formula; symmetry; method; remark; result
CsPdPb; P21/m, No. 11; DFT-PBEsol; -; "volume of the unit cell (Z = 2) 206.4 Å³; volume per atom 34.40 Å³"
Sn2STe; Amm2; r2SCAN+rVV10; -; "unit cell volume 224.8 Å³; number of formula units Z 2; volume per atom 28.09 Å³"
InGa4PAs4; R3m; PET-OMat-S+D3(BJ) (machine-learned potential); -; "unit cell volume (hexagonal axes, 30 atoms) 704.0 Å³; volume per atom 23.47 Å³"
Cs2AcBiS4; P2/m, No. 10; r2SCAN+rVV10; -; "unit cell volume 258.7 Å³; number of atoms in the cell 8; volume per atom 32.34 Å³"
Y4Ag4TeSe7; P3m1, No. 156; DFT-r2SCAN; -; volume of the unit cell (16 atoms) 395.9 Å³
δ′-niobium mononitride; P63/mmc, No. 194; SCAN; -; "cell volume 42.40 Å³; number of formula units Z 2; volume per atom 10.60 Å³"
InAu2Al; P4/mmm, No. 123; DFT-HSE06; -; "unit cell volume 74.78 Å³; number of atoms in the cell 4"
Nb2Ti4Mo3; P-3m1; SevenNet-0 (machine-learned potential); doubtful: it relaxed to a cell whose proportions differ from the given one's by over 8%; "volume of the unit cell 148.6 Å³; number of formula units Z 1; volume per atom 16.51 Å³"
Li3N (lithium nitride); P63/m, No. 176; DFT-r2SCAN; -; unit cell volume (8 atoms) 82.40 Å³
RuNb2N3; P-62m; PET-OMAD-S (machine-learned potential); -; cell volume (Z = 2) 122.8 Å³
Ag2PbGeCl6; R3, No. 146; WC; -; "cell volume V (hexagonal axes) 754.0 Å³; number of formula units Z 3"
Rb2PtC2; P-3m1, No. 164; PET-OMAD-S (machine-learned potential); -; "unit cell volume (Z = 1) 128.0 Å³; volume per atom 25.60 Å³"
Ga2TeSe; P-3m1, No. 164; r2SCAN+D3(BJ); -; "volume of the unit cell 219.6 Å³; number of formula units Z 2"
Gd2Co2Si3Ge3; C2, No. 5; HISS; -; unit cell volume (20 atoms) 324.4 Å³
CoAgInBi; Pmn21; DFT (LDA); -; "unit cell volume 155.7 Å³; number of formula units Z 2"
MgZnI4; P2/m, No. 10; MACE-MPA-0+D3(BJ) (machine-learned potential); -; "unit cell volume 195.0 Å³; number of formula units Z 1"
scheelite strontium tungstate; -; r2SCAN+rVV10; -; unit-cell volume (24 atoms) 345.8 Å³
3R-MoS2; R3m; DFT (LDA); -; "volume of the conventional unit cell (hexagonal axes) 151.4 Å³; number of formula units Z 3; volume per atom 16.83 Å³"
ScNi2Cd; Fm-3m, No. 225; SevenNet-l3i5 (machine-learned potential); -; "unit cell volume 246.5 Å³; number of formula units Z 4; volume per atom 15.40 Å³"
Ga2AlP3; P3m1, No. 156; GFN1-xTB (tight binding); -; conventional cell volume (Z = 1) 132.7 Å³
Ta4MnSi3; I4/mcm, No. 140; DFT-r2SCAN; -; unit cell volume (32 atoms) 483.2 Å³
La6CuAgAl6Si4; P-62m, No. 189; DFT-PBEsol; -; "unit cell volume 390.4 Å³; number of formula units Z 1; volume per atom 21.69 Å³"
CaMg3Si2; Pn-3m, No. 224; DFT-HSE06; -; volume of the conventional unit cell (12 atoms) 285.4 Å³
Na2LaScSeS3; Pm, No. 6; DFT-PBEsol; -; "unit cell volume (8 atoms) 184.0 Å³; volume per atom 23.00 Å³"